Computed values

formula & symmetry & system & theory & result \\
\hline
tetragonal NbO(AsO$_4$) & P4/n & substitutional Ti on the Nb site ($\mathrm{Ti_{Nb}}$) & DD-RSH-CAM & transition level above valence band (0/-1) 2.99 eV; transition level below conduction band (0/-1) 3.34 eV \\
rhombohedral B$_4$C & R$\bar{3}$m & substitutional Al on the C site ($\mathrm{Al_{C}}$), Wyckoff site 3a, x = 0, y = 0, z = 0 & r2SCAN with HSE06 band edges & transition level above valence band (+1/0) 1.10 eV; transition level below conduction band (+1/0) 1.43 eV; transition level above valence band (0/-1) 2.04 eV; transition level below conduction band (0/-1) 0.49 eV \\